Computed values

crystal  space group  method  result
K$_2$Ir$_2$TeSe$_3$  Cm  DFT-r2SCAN  cell volume 388.3 Å³; number of formula units Z 2
Pb$_2$TaSnO$_6$  P4/mmm  MACE-MPA-0 (machine-learned potential)  cell volume (Z = 1) 142.6 Å³
Zn3Sn3Sb4P2  Cm  DFT-r2SCAN  cell volume 679.0 Å³; number of formula units Z 2
Fr$_2$CuAgTiTe$_4$  C222  DFT-PBEsol  cell volume (18 atoms) 603.5 Å³
Sc2Mg2PdPt2Zn  P-4m2  DFT-r2SCAN  cell volume 134.7 Å³; number of atoms in the cell 8; volume per atom 16.84 Å³
Sc$_4$Ir$_2$Pd  R-3m  DFT-r2SCAN  cell volume (hexagonal axes) 395.9 Å³; number of formula units Z 3; volume per atom 18.85 Å³
In3GaN3As  Pm  PET-MAD-S 1.6 (machine-learned potential)  cell volume (Z = 1) 136.5 Å³
CaGa$_2$O$_4$  P2$_1$/m  DFT-r2SCAN  cell volume 164.9 Å³; number of atoms in the cell 14
SbVCl$_4$I$_4$  Pmmm  PBE+D3(BJ)  cell volume (Z = 1) 302.2 Å³
Hf$_2$PdAl$_3$  R-3m  SCAN  cell volume (hexagonal axes) 298.5 Å³; number of atoms in the cell 18; volume per atom 16.58 Å³
AuMg$_3$  P6$_3$/mmc  DFT-r2SCAN  cell volume (Z = 2) 150.6 Å³
B2 NiAl  -  PET-MAD-S 1.6 (machine-learned potential)  cell volume 23.47 Å³; number of atoms in the cell 2; volume per atom 11.73 Å³